Calculated properties

crystal, symmetry, functional, DD-r2SCANH minimum direct gap minus fundamental gap [eV]
AgCu₂TaTe₂S₂, "Cmm2, no. 35", DD-r2SCANH with spin-orbit coupling, 0.62
corundum-type Mg₄Ta₂O₉, -, DD-r2SCANH with spin-orbit coupling, 0.00
NaNbO₃ (sodium niobium oxide), "Cmcm, no. 63", DD-r2SCANH with spin-orbit coupling, 0.09
hexagonal yttrium orthophosphate, "P6₂22, no. 180", DD-r2SCANH with spin-orbit coupling, 0.00
KLiCdTe2, I-4m2, DD-r2SCANH with spin-orbit coupling, 0.00
Li₂CeCl₆, "P4₂/mnm, no. 136", DD-r2SCANH with spin-orbit coupling, 0.01
TlZn₃GaO₆, "R3m, no. 160", DD-r2SCANH with spin-orbit coupling, 0.00
Ra₄Ba₂Hf₅TiO₁₈, "Amm2, no. 38", DD-r2SCANH with spin-orbit coupling, 0.03